DFT results

compound & space group & method & result \\
\hline
Sc$_{5}$Co$_{4}$Pd & P4/mmm & r2SCAN & elastic constant C$_{11}$ 190 GPa; elastic constant C$_{12}$ 59.5 GPa; elastic constant C$_{13}$ 60.2 GPa; elastic constant C$_{33}$ 192 GPa; elastic constant C$_{44}$ 58.0 GPa; elastic constant C$_{66}$ 60.8 GPa \\
HfTiNi$_{2}$ & P2$_{1}$/m & r2SCAN & interband contribution to ε$_{2}$ at 0.5 eV 55; interband contribution to ε$_{2}$ at 0.75 eV 56; interband contribution to ε$_{2}$ at 1 eV 43; interband contribution to ε$_{2}$ at 1.25 eV 35; interband contribution to ε$_{2}$ at 1.5 eV 27; interband contribution to ε$_{2}$ at 2 eV 21 \\